Calculations on Sn2CoSc2 [I4_1/amd, #141] with r2SCAN yield a Co-site μ_spin magnitude (incl. SOC) of 0.98 μ_B and a net μ_spin (SOC) of 0.99 μB per formula unit.
Calculations on IrRhNiHf [Pmmm, #47] with r2SCAN yield a Ni-site μ_spin magnitude (incl. SOC) of 0.25 μ_B, a Rh-site μ_spin magnitude (incl. SOC) of 0.13 μ_B and a net μ_spin (SOC) of 0.37 μB per formula unit.
Calculations on RuULiO6 [P-31c, #163] with r2SCAN yield a Ru-site μ_spin magnitude (incl. SOC) of 1.48 μ_B.
With r2SCAN, we obtain for Li2PuAu2Sb2 [R-3m] a Pu-site μ_spin magnitude (incl. SOC) of 4.95 μ_B.